First-principles data

[PBEsol+U] Sb2TaVO8 in Cm (remark: doubtful: it includes the strain energy of another functional's geometry): ΔH_mix relative to SbVO4 (Cmc21) and SbTaO4 (Cmc21) = -7.524 meV per atom